According to r²SCAN+SOC, CaAgCuSi2 (I-4m2) (at 6 GPa) has an electronic DOS in a window of about ±0.2 eV centered on the Fermi energy of 0.255 states/eV per atom. According to PBEsol, the (100) surface of RbSnCl3 (P21/m) (16.5 Å film) has a calculated direct gap E_g,dir of 3.112 eV. At the HSE06 level, the germanium-germanium pair (Ge(Si)–Ge(Si)) in β-silicon nitride (P63/m, #176) (remark: Ge_Si–Ge_Si(-4) has rearranged away from the named sites; Ge_Si–Ge_Si(-4) may not be converged; some electrons of Ge_Si–Ge_Si(-4) may be the host's own) shows a binding energy for Ge(Si)²⁻ + Ge(Si)²⁻ ⇌ (Ge(Si)-Ge(Si))⁴⁻ (positive = bound) of -1.47 eV. According to r2SCAN, the fluorine-fluorine pair (F(O)–F(O)) in cubic scandium oxide (Ia-3, #206) has a lowest energy found relative to the nearest-neighbour configuration for defects 3.64 Å apart in charge state +2 of 0.01 eV, a lowest energy found relative to the nearest-neighbour configuration for defects 3.99 Å apart in charge state +2 of 0.16 eV, a lowest energy found relative to the nearest-neighbour configuration for defects 4.2 Å apart in charge state +2 of 0.15 eV, a lowest energy found relative to the nearest-neighbour configuration for defects 4.24 Å apart in charge state +2 of 0.22 eV, a lowest energy found relative to the nearest-neighbour configuration for defects 4.34 Å apart in charge state +2 of -0.05 eV and a lowest energy found relative to the nearest-neighbour configuration for defects 4.48 Å apart in charge state +2 of -0.08 eV. At the phonons at Γ and the response to a field (r²SCAN+rVV10) level, SnGeO3 (R-3, #148) shows a static dielectric constant used in AMSET of 9.8 and an effective energy of the polar optical phonons of 67 meV. At the EAM (force field) level, Pt3Ag2 (R-3m, #166) shows a C44 of 41.04 GPa, a Voigt-Reuss-Hill Poisson ratio ν_VRH of 0.371, a v_L (polycrystal) of 3.874 km s⁻¹, a v_t (polycrystal) of 1.755 km s⁻¹ and an elastic-constant Debye temperature T_D of 237.2 K. According to r2SCAN, V5Fe6Sn (Immm, #71) has a ρλ product along the least favorable axis of 32.2 ×10⁻¹⁶ Ω m² and a transport spin polarization P_t of 24 %. According to r2SCAN, LaMnZn11 (C2/m, #12) has a size of the Mn NMR quadrupolar coupling C_Q of 13.4 MHz and a position of the highest-frequency peak in the manganese NQR spectrum of 4.00 MHz. At the r2SCAN level, Sr2Zn7Ga (P-4m2, #115) shows an Im ε_inter at ħω = 0.5 eV of 75, an Im ε_inter at ħω = 0.75 eV of 31, an Im ε_inter at ħω = 1 eV of 31, an Im ε_inter at ħω = 1.25 eV of 26, an Im ε_inter at ħω = 1.5 eV of 22 and an Im ε_inter at ħω = 2 eV of 17. At the r²SCAN+U level, MnAl2TiO6 (R3) (at 300 K) shows a lattice thermal conductivity κ_L of an individual 100 nm crystallite along the a axis of 6.0 W/mK, a b-axis κ_ph within one 100 nm crystallite of 6.0 W/mK and a single-grain lattice thermal conductivity κ_l (c axis, 100 nm grain) of 5.8 W/mK. According to r²SCAN+rVV10, C24H18CuN2O8 (P-1) has an elastic constant C45 of 2.5 GPa, an elastic constant C46 of -1.2 GPa and an elastic constant C56 of -0.1 GPa. At the r²SCAN+rVV10 level, a neutral missing calcium atom (v(Ca)) in ordered Sr0.5Ca0.5CuP (P-3m1, #164) (24-atom cell, μ_i = μ_i(pure element)) shows an E_form of 3.92 eV. At the HSE06 level, a neutral O interstitial in LaZnF5 (C2/c) (28-atom cell) shows a calculated widest DOS gap near the Fermi level E_F of 6.117 eV and a calculated occupied-unoccupied gap of 6.117 eV. At the r²SCAN+rVV10 with HSE06 band edges level, a missing sulfur atom (v(S)) in ScPSe3S (P-1, #2) (remark: further charges may be stable) shows a PL band width W(300 K) for electron capture by the +2 state of 0.38 eV. At the r²SCAN with spin–orbit coupling level, Li2S·5H2O (Cmcm) shows a valence-band spin splitting of 0.00 meV, a valence-band spin-splitting strength α_v of 0.00 eV Å, a spin splitting Δ_CB of 0.00 meV and a spin-splitting parameter α of the conduction band of 0.00 eV Å. At the r2SCAN level, CuAg4S2 (R-3m, #166) shows a real part of the dielectric function at 633 nm of 6.9 and an imaginary part of the dielectric function at 633 nm of 7.1. According to r²SCAN+rVV10, Ca3Bi2Te6 (R-3m) has an incompressibility of 34 GPa. According to DD-RSH-CAM, Sr2IrH5 (I4mm, #107) (+3.6% axial strain in the [001] direction) has a calculated direct gap E_g,dir of 1.729 eV. According to r2SCAN, Sr2Ca6Ru (Fm-3m, #225) has a G of 7.4 GPa, a tensile modulus of 19.2 GPa, a Poisson coefficient of 0.30, a density ρ of 2.29 g/cm³, a bulk modulus (K) of 16.0 GPa and a universal anisotropy index A^U of 1.2. At the AMSET without the carriers' screening of phonons (r²SCAN's bands fitted to HSE06's, with spin-orbit coupling) level, Al2GeTe (I-42d, #122) shows a μ_e (AMSET, 600 K) of 98 cm2/V·s, a peak n-type thermoelectric power factor S²σ at 600 K from AMSET of 31.1 μW/(cm K²), a Seebeck coefficient calculated with AMSET at 600 K and an electron concentration of 10¹⁹ cm⁻³ of -370 μV/K, a peak dimensionless figure of merit for electron carriers at 600 K with an assumed phonon thermal conductivity κ_ph of 1.06, an electron mobility μ_e at 600 K along the second-highest-mobility axis (AMSET) of 106 cm2/V·s and an electron POP scattering rate at 600 K (undoped crystal) of 40.5 per ps. At the HSE06 level, LaCe2UO8 (Pmmm) shows a calculated smallest direct gap of 2.26 eV. According to r²SCAN and r²SCAN+rVV10, Cs2GeCl6 (Fm-3m) has a highest LO frequency of the IR-active modes of 323 cm^-1. According to r²SCAN with spin–orbit coupling, conduction electrons in Bi2O2(SeO4) (Ccce, #68) has a maximum power factor divided by relaxation time at 300 K of 3.4 ×10¹⁰ W/(m K² s), a maximum power factor divided by relaxation time at 600 K of 9.4 ×10¹⁰ W/(m K² s) and a maximum power factor divided by relaxation time at 900 K of 16 ×10¹⁰ W/(m K² s). At the r2SCAN level, Ni3Pt4Al (I4/mmm, #139) shows a nickel 3d occupation number per atom of 8.7, a DOS-weighted average of E − E_F over occupied Ni 3d states of -2.00 eV, a platinum 5d occupation number per atom of 9.0, a DOS-weighted average of E − E_F over occupied Pt 5d states of -3.83 eV, an aluminum 3p occupation number per atom of 2.3 and a DOS-weighted average of E − E_F over occupied Al 3p states of -4.91 eV.